Computed values

Task: estimate the DFT (r2SCAN) result for AuY (Cmcm).
Answer: unit cell volume (Z = 4) 190.3 Å³

Q: What does optB88-vdW give for B20 GeRu (P213)?
A: The volume of the unit cell (8 atoms) is 121.2 Å³ and the volume per atom is 15.15 Å³.

Task: estimate the DFT (r2SCAN) result for ScMg2 (I4/mmm).
Answer: volume of the conventional unit cell 138.2 Å³ and number of atoms in the cell 6

Task: estimate the DFT-LDA result for δ-NTi.
Answer: volume of the conventional unit cell (Z = 4) 72.64 Å³

Q: What does SevenNet-0+D3(BJ) (machine-learned potential) give for Ge2N2O (Cmc21)?
A: The volume of the unit cell (20 atoms) is 276.9 Å³.

Q: What does DFT (r2SCAN) give for Hf2IrMo (Fm-3m)?
A: The unit-cell volume is 279.4 Å³ and the number of formula units Z is 4.

Q: What does DFT (PBEsol) give for Cr2Ti3 (I4/mmm)?
A: The cell volume (10 atoms) is 141.4 Å³.

Q: What does DFT (PBEsol) give for Br6K3La (C2/m)?
A: The cell volume V is 775.8 Å³ and the number of formula units Z is 2.

Q: What does optB88-vdW give for Ba2Rh (Fm-3m)?
A: The cell volume (Z = 4) is 402.0 Å³.

Task: estimate the DFT (r2SCAN) result for Mg2S5SeSn4 (Pmm2).
Answer: volume of the conventional unit cell 276.8 Å³ and number of atoms in the cell 12

Q: What does hybrid DFT (HSE06) give for Cu2HgPbTe4 (I-42m)?
A: The volume of the conventional unit cell is 499.0 Å³ and the number of formula units Z is 2.

Task: estimate the DFT (PBEsol) result for Bi2S3Sb2Te3 (Cm).
Answer: unit cell volume 576.0 Å³ and number of atoms in the cell 20

Q: What does PET-OMat-S (machine-learned potential) give for Ag2As2S3Se3 (Cm)?
A: The unit cell volume is 486.9 Å³, the number of atoms in the cell is 20 and the volume per atom is 24.34 Å³.

Task: estimate the hybrid DFT (HSE06) result for CsCl-type InPd.
Answer: unit-cell volume (2 atoms) 35.00 Å³

Q: What does r2SCAN+D4 give for As4BiO20Sb3 (P1)?
A: The volume of the unit cell is 402.1 Å³, the number of atoms in the cell is 28 and the volume per atom is 14.36 Å³.

Q: What does DFT (PBEsol) give for Cu2Ir (Cmcm)?
A: The volume of the conventional unit cell (Z = 4) is 149.6 Å³ and the volume per atom is 12.46 Å³.